Q: What does r2SCAN+U give for monoclinic WAlCa₂O₆ (P2₁/c)?
A: The Pugh's ductility index (B/G) is 2.06, the v_l is 7.29 km/s, the transverse wave speed c_T is 3.96 km/s, the average sound velocity is 4.41 km/s, the characteristic Debye temperature Θ is 591 K and the lower limit of lattice thermal conductivity is 1.7 W m-1 K-1.

Q: What does DFT (r2SCAN) give for rhombohedral Fe₈WSc₃ (R3m) (remark: metallic, and in good metals electrons carry most of the heat)?
A: The Pugh's ductility index (B/G) is 1.61, the v_l is 5.76 km/s, the transverse wave speed c_T is 3.35 km/s, the average sound velocity is 3.72 km/s, the characteristic Debye temperature Θ is 459 K and the lower limit of lattice thermal conductivity is 1.2 W m-1 K-1.

Task: estimate the DFT (r2SCAN) result for monoclinic SmCsP₄O₁₂ (P2₁/c).
Answer: Pugh's ductility index (B/G) 1.61, v_l 5.29 km/s, transverse wave speed c_T 3.08 km/s, average sound velocity 3.42 km/s, characteristic Debye temperature Θ 423 K and lower limit of lattice thermal conductivity 1.1 W m-1 K-1

Task: estimate the DFT (r2SCAN) result for rhombohedral Pd₃Mg₂Sc₂ (R3̄m) (remark: metallic, and in good metals electrons carry most of the heat).
Answer: Pugh's ductility index (B/G) 2.63, v_l 4.76 km/s, transverse wave speed c_T 2.39 km/s, average sound velocity 2.68 km/s, characteristic Debye temperature Θ 301 K and lower limit of lattice thermal conductivity 0.75 W m-1 K-1

Task: estimate the r2SCAN+rVV10 result for tetragonal Cu₂Bi₂LaO₄Te₂ (I4/mmm) (remark: metallic, and in good metals electrons carry most of the heat).
Answer: Pugh's ductility index (B/G) 1.94, v_l 3.74 km/s, transverse wave speed c_T 2.07 km/s, average sound velocity 2.30 km/s, characteristic Debye temperature Θ 257 K and lower limit of lattice thermal conductivity 0.62 W m-1 K-1

Task: estimate the DFT (r2SCAN) result for tetragonal ZnRh₂Sc₃ (P4/mmm) (remark: metallic, and in good metals electrons carry most of the heat).
Answer: Pugh's ductility index (B/G) 2.14, v_l 5.43 km/s, transverse wave speed c_T 2.91 km/s, average sound velocity 3.25 km/s, characteristic Debye temperature Θ 375 K and lower limit of lattice thermal conductivity 0.94 W m-1 K-1

Task: estimate the DFT (r2SCAN) result for NbFeCo2 (P4/mmm) (remark: metallic, and in good metals electrons carry most of the heat).
Answer: Pugh's ductility index (B/G) 1.98, v_l 6.10 km/s, transverse wave speed c_T 3.35 km/s, average sound velocity 3.73 km/s, characteristic Debye temperature Θ 471 K and lower limit of lattice thermal conductivity 1.3 W m-1 K-1

Task: estimate the DFT (r2SCAN) result for monoclinic Pb₂PdSe₂O₆Cl₂ (P2₁/c).
Answer: Pugh's ductility index (B/G) 2.51, v_l 3.05 km/s, transverse wave speed c_T 1.56 km/s, average sound velocity 1.75 km/s, characteristic Debye temperature Θ 197 K and lower limit of lattice thermal conductivity 0.49 W m-1 K-1

Q: What does DFT (r2SCAN) give for trigonal ZrHg₃S₂F₆ (P3̄m1)?
A: The Pugh's ductility index (B/G) is 2.25, the v_l is 2.85 km/s, the transverse wave speed c_T is 1.50 km/s, the average sound velocity is 1.68 km/s, the characteristic Debye temperature Θ is 188 K and the lower limit of lattice thermal conductivity is 0.46 W m-1 K-1.

Q: What does DFT (r2SCAN) give for cubic ZnAu₂Zr (Fm3̄m) (remark: metallic, and in good metals electrons carry most of the heat)?
A: The Pugh's ductility index (B/G) is 6.79, the v_l is 3.68 km/s, the transverse wave speed c_T is 1.29 km/s, the average sound velocity is 1.47 km/s, the characteristic Debye temperature Θ is 167 K and the lower limit of lattice thermal conductivity is 0.51 W m-1 K-1.

Task: estimate the DFT (r2SCAN) result for YB2C (Pbam) (remark: metallic, and in good metals electrons carry most of the heat).
Answer: Pugh's ductility index (B/G) 1.25, v_l 8.99 km/s, transverse wave speed c_T 5.59 km/s, average sound velocity 6.16 km/s, characteristic Debye temperature Θ 831 K and lower limit of lattice thermal conductivity 2.3 W m-1 K-1

Q: What does DFT (r2SCAN) give for CaZnO2 (Pna21)?
A: The Pugh's ductility index (B/G) is 4.35, the v_l is 5.31 km/s, the transverse wave speed c_T is 2.23 km/s, the average sound velocity is 2.52 km/s, the characteristic Debye temperature Θ is 310 K and the lower limit of lattice thermal conductivity is 0.93 W m-1 K-1.